| compound | symmetry | functional | remark | result |
|---|---|---|---|---|
| Dy2 Mn3 Si1 | R-3m | DFT-r2SCAN | - | unit-cell volume (hexagonal axes, 18 atoms) 337.7 Å³; volume per atom 18.76 Å³ |
| Sb4SiSe8 | F-43m | DFT-r2SCAN | - | unit-cell volume (Z = 4) 1528 Å³ |
| Bi2 K2 Li1 Rb3 | R-3m | DFT-r2SCAN | - | unit-cell volume (hexagonal axes) 1004 Å³; number of formula units Z 3; volume per atom 41.85 Å³ |
| Ca2Y6Ga3Si | I4mm | HSE12+SOC | - | unit-cell volume (Z = 2) 663.9 Å³; volume per atom 27.66 Å³ |
| As2 Ba1 Co6 | P4/mmm | DFT-PBEsol | - | unit-cell volume 133.5 Å³; number of atoms in the cell 9 |
| Co4 Pb1 Sc5 | P4/mmm | DFT-HSE06 | doubtful: it relaxed to a cell whose proportions differ from the given one's by over 8% | unit-cell volume (10 atoms) 180.6 Å³ |
| Ga7 N5 P2 | I-4m2 | PET-MAD-S 1.6 (machine-learned potential) | - | unit-cell volume 379.4 Å³; number of formula units Z 2 |
| K2PdF6 | P-3m1 | DFT-r2SCAN | - | unit-cell volume (Z = 1) 130.3 Å³ |